Computed values

formula & symmetry & system & functional & r2SCAN+U BTE 4ph share of heat-carrying phonon scattering at T = 300 K [%] & MFP above which phonons contribute half of κL at 300 K from the Boltzmann transport equation with r²SCAN+U [nm] \\
\hline
CsNiO2 & C2/m & temperature: 300 & r²SCAN+U & 20.1 & 8.5 \\